## hafnium cobalt silicide Hf3Co4Si4 [Immm, No. 71]
r²SCAN results
states at the Fermi level: 0.44 per eV per atom

## strontium calcium indium nitride Sr2Ca2In2N [I4_1/amd, No. 141]
r²SCAN results
states at the Fermi level: 0.42 per eV per atom

## VPd6Ga intermetallic [P4/mmm, No. 123]
r²SCAN results
states at the Fermi level: 0.60 per eV per atom

## SrAu2Ga intermetallic [Pnma, No. 62]
r²SCAN results
states at the Fermi level: 0.23 per eV per atom

## YbSb2S4 [Pnma]
r²SCAN results
states at the Fermi level: 0.72 per eV per atom

## InGa3Al intermetallic [C2/m, No. 12]
r²SCAN results
states at the Fermi level: 0.35 per eV per atom

## Sc4SiAsTe2 [P2/m]
r²SCAN results
states at the Fermi level: 0.33 per eV per atom

## Th6TcPb2 intermetallic [P-62m, No. 189]
r²SCAN results
states at the Fermi level: 0.94 per eV per atom

## MnPd5Ga [P4/mmm]
r²SCAN results
states at the Fermi level: 0.44 per eV per atom

## Mg3InGa4 intermetallic [Pmma, No. 51]
r²SCAN results
states at the Fermi level: 0.38 per eV per atom

## magnesium palladium arsenide Mg2Pd5As2 [P4/mmm, No. 123]
r²SCAN results
states at the Fermi level: 0.31 per eV per atom

## TaPd4Au3 intermetallic [C2/m, No. 12]
r²SCAN results
states at the Fermi level: 0.49 per eV per atom

## La4Sn2Bi intermetallic [I-42d, No. 122]
r²SCAN results
states at the Fermi level: 0.81 per eV per atom

## rubidium zinc actinium fluoride Rb2Zn3AcF12 [R-3m, No. 166]
r²SCAN results
states at the Fermi level: 0.45 per eV per atom

## NbPd2Au2 [C2/m]
r²SCAN results
states at the Fermi level: 0.37 per eV per atom

## Ta5Nb2Ni6 intermetallic [R-3m, No. 166]
r²SCAN results
states at the Fermi level: 1.04 per eV per atom

## Sr2Ga3 intermetallic [Fdd2, No. 43]
r²SCAN results
states at the Fermi level: 0.54 per eV per atom

## rhodium antimonide RhSb [P6_3/mmc, No. 194]
r²SCAN results
states at the Fermi level: 0.43 per eV per atom

## YRh3Sn2 intermetallic [P6mm, No. 183]
r²SCAN results
states at the Fermi level: 0.24 per eV per atom

## Sr2PdGa2 intermetallic [C2/m, No. 12]
r²SCAN results
states at the Fermi level: 0.60 per eV per atom

## La3SnO [C2/m]
r²SCAN+rVV10 results
states at the Fermi level: 0.59 per eV per atom

## TaRh5Al4 intermetallic [P4/mmm, No. 123]
r²SCAN results
states at the Fermi level: 0.26 per eV per atom

## Ta8VC4S8 [R-3m]
r²SCAN results
states at the Fermi level: 0.20 per eV per atom

## Pu5Ir3 intermetallic [I4/mcm, No. 140]
r²SCAN results
states at the Fermi level: 1.40 per eV per atom

## Ta5Al3 intermetallic [Cmmm, No. 65]
r²SCAN results
states at the Fermi level: 0.55 per eV per atom

## tantalum telluride TaTe3 [P2_1/m, No. 11]
r²SCAN+rVV10 results
states at the Fermi level: 0.19 per eV per atom

## titanium tantalum platinum nitride Ti2TaPtN [P4/mmm, No. 123]
r²SCAN results
states at the Fermi level: 0.56 per eV per atom

## magnesium palladium iridium oxide MgPdIr2O6 [Cmmm, No. 65]
r²SCAN results
states at the Fermi level: 0.41 per eV per atom

## tantalum nickel germanide Ta2Ni9Ge [P4/mmm, No. 123]
r²SCAN results
states at the Fermi level: 0.69 per eV per atom

## Ag2InAl [P4/mmm]
r²SCAN results
states at the Fermi level: 0.29 per eV per atom

## Ba3PtBi3 intermetallic [C2/m, No. 12]
r²SCAN+rVV10 results
states at the Fermi level: 0.38 per eV per atom

## magnesium indium nitride Mg2InN [R-3m, No. 166]
r²SCAN results
states at the Fermi level: 0.22 per eV per atom